Calculated properties

[DFT-PBEsol] AgTaO3 (silver tantalate) in C2/m, #12, -1.6% (010) biaxial strain: total energy per atom referenced to zero strain = 4.103 meV atom⁻¹, mean in-plane stress σ_∥ (positive = tensile) = -2.895 GPa
[PET-OMat-S+D3(BJ) (machine-learned potential)] hexagonal BaBr2 in P-62m, -1.5% uniaxial strain along [1-100]: total energy per atom referenced to zero strain = 0.741 meV atom⁻¹, stress along the uniaxial loading direction (positive for tension) = -0.460 GPa
[Stillinger-Weber (force field)] Hg3Zn4Te7 in R3m, #160, under biaxial strain of -4.5% in the (0001) plane, other dimensions fixed: total energy per atom referenced to zero strain = 43.97 meV atom⁻¹, mean in-plane stress σ_∥ (positive = tensile) = -5.507 GPa
[PET-OMat-S (machine-learned potential)] Ba2LaTaO6 in R-3, #148, -2% (0001) biaxial strain: total energy per atom referenced to zero strain = 8.183 meV atom⁻¹, mean in-plane stress σ_∥ (positive = tensile) = -3.809 GPa
[DFT-r2SCAN] K2PbSe2O8 in R-3m, #166, -1.6% (11-20) biaxial strain: total energy per atom referenced to zero strain = 2.088 meV atom⁻¹, mean in-plane stress σ_∥ (positive = tensile) = -1.410 GPa
[MACE-MPA-0 (machine-learned potential)] ordered Sn0.375Si0.125Ge0.5 in Amm2, #38, under biaxial strain of +1% in the (100) plane, other dimensions fixed: total energy per atom referenced to zero strain = 1.967 meV atom⁻¹, mean in-plane stress σ_∥ (positive = tensile) = 1.126 GPa